First-principles data

At the MACE-MPA-0 (machine-learned potential) level, AlB2N2P in P3m1 shows a minimum optical phonon frequency ω_min at the Γ point (imaginary modes negative) of 161.4 cm^-1. At the HSE06 level, tetragonal TmAgTe2 in I-42d (remark: 4f levels left out) shows a calculated E_g^dir of 2.75 eV. At the HSE06 level, BiHfSbO6 in P312 shows a net spin moment of 0.00 Bohr magnetons per atom. According to HSE06, orthorhombic silver tricyanomethanide in Ima2 has a calculated E_g^dir of 4.74 eV. At the VASP (PBEsol with hybrid band edges) level, Ge:Ga ([Ga] = 10^19.75 cm⁻³) grown at 850 °C shows a log10 of the free hole concentration p in cm⁻³ of 19.75, a log10(compensating charge concentration [cm^-3]) of 12.14, a log10 dopant solubility [cm^-3] of 20.63 and a thermodynamic supersaturation of -0.552 eV. According to r²SCAN, rhombohedral Fe4HfN5 in R3m has a D_calc of 6.91 g/cm3, a crystal binding energy relative to isolated atoms of 5.39 eV per atom and a N(E_F) of 0.093 per eV per atom. According to PBE, Ta5Os4Ir7 in P-42m has a D_calc of 20.34 g/cm3, an energy relative to the most stable decomposition products of 49 meV atom⁻¹, a crystal binding energy relative to isolated atoms of 8.30 eV per atom and a N(E_F) of 0.71 per eV per atom. At the PBE level, rhombohedral ZrSiC2 in R3m shows a calculated direct band gap of 1.028 eV. According to r²SCAN, tetragonal RbLi2F3 in I4/mmm has an enthalpy of formation of -3.05 eV per atom. According to r²SCAN, hexagonal TiNbAl in P63/mmc has a net spin moment of 0.00 Bohr magnetons per atom. At the PBEsol on HSE06 bands + spin-orbit coupling level, cubic ZrPtGe in F-43m shows a mean mobility of electrons over crystal directions at room temperature of 65.37 cm² V⁻¹ s⁻¹, an electron mobility along the stress direction at room temperature of 65.37 cm² V⁻¹ s⁻¹, a mean transverse electron mobility (⊥ to the loading axis, 300 K) of 65.37 cm² V⁻¹ s⁻¹, a 300 K hole mobility μ_p, avg. over crystal directions of 179.0 cm² V⁻¹ s⁻¹, a hole mobility parallel to the applied stress at room temperature of 179.0 cm² V⁻¹ s⁻¹ and a mean transverse hole mobility μ_h (⊥ loading axis, T = 300 K) of 179.0 cm² V⁻¹ s⁻¹. According to r²SCAN+U, monoclinic Na2NiIO6 in C2/c has a D_calc of 4.62 g/cm3 and an energy relative to the most stable decomposition products of -36 meV atom⁻¹. At the r²SCAN level, tetragonal PdPtZn2 in P4/mmm shows a D_calc of 12.79 g/cm3, an energy relative to the most stable decomposition products of -2 meV atom⁻¹, a crystal binding energy relative to isolated atoms of 3.80 eV per atom and a N(E_F) of 0.21 per eV per atom. According to HSE06, cubic NaTl2AlF6 in Fm-3m has a calculated E_g^dir of 5.63 eV. At the PBE+D3(BJ) level, rock-salt barium sulfide in Fm-3m ((001) in-plane biaxial strain of +2.4%, no out-of-plane cell relaxation) shows a calculated band gap of 2.36 eV. In the lab, unstrained BaS (Fm-3m) shows a band gap of 3.78 eV. At the r²SCAN level, trigonal SrSi(PO4)2 in P-3 shows a volume per atom of 11.4 A^3/atom. At the r²SCAN level, K6Zn2O5 in I-42m shows a net spin moment of 0.00 Bohr magnetons per atom. At the PBEsol level, NaCl-type scandium antimonide (-1% (110) biaxial strain) shows a room-temperature resistivity of 14.7 uOhm cm. At the PBE level, trigonal Pu7Mg5B6 in P31m shows an energy of the lowest non-ferromagnetic order relative to the ferromagnetic state of -152 meV per magnetic atom. According to PET-OMat-S (machine-learned potential), cubic B4P3N in P-43m has an aggregate compressional wave velocity V_P of 11.64 km/s, a speed of sound (shear waves, polycrystal) of 7.617 km/s and a Debye characteristic temperature from elastic data of 1144 K. At the PBE level, wurtzite cadmium sulfide in P63mc (pressure: 4 GPa) shows a harmonic average of the effective mass of holes over crystal directions of 0.351 m0. In the lab, CdS (wurtzite, P63mc) at ambient pressure shows a hole mass of 0.8 m_e. According to HSE06, Ruddlesden-Popper strontium orthotitanate has a calculated E_g^dir of 3.71 eV. According to HSE06, triclinic CsHS2O7 in P-1 has a calculated band gap of 7.49 eV. According to PBEsol, rhombohedral Cd2STe in R-3m has a bulk modulus of 67 GPa. According to optB86b-vdW, tetragonal yttrium oxybromide in P4/nmm has an enthalpy of formation of -3.09 eV per atom. At the PBEsol level, Sn substituting for Sb (site 1 of 2) in trigonal B3PSb2 in P3m1 (biaxial ε_∥ = +1% in (0001) ({111} in cubic indices), 1/8 substitution) shows a calculated largest gap near E_F of 0.287 eV and a calculated HOMO-LUMO gap of 0.000 eV. According to PBEsol, TiTaC2 in P4/mmm has a room-temperature resistivity of 13.6 uOhm cm. According to HSE06@PBE, trigonal BaCa2As2 in P-3m1 has a calculated band gap of 2.04 eV. At the r²SCAN+rVV10 level, hexagonal BaLaAu in P63mc shows a net spin moment of 0.08 Bohr magnetons per atom. At the r²SCAN level, orthorhombic Rb2AsP2 in Fmmm shows an effective mass of electrons of 0.93 m0. According to PBEsol, cubic cesium potassium antimonide has a unit cell dimension a of 8.554 Å, a D_calc of 3.533 g/cm3, a mean nearest-neighbour (NN) spacing of 3.704 Å, a d_min(K–first shell) of 3.704 Å and a maximum first-shell K–neighbour separation r_max of 3.704 Å. When it is measured, a = 8.61 Å (DO3 type, cubic). According to r²SCAN, HfTi3Al2 in P-6m2 has a net spin moment of 0.00 Bohr magnetons per atom.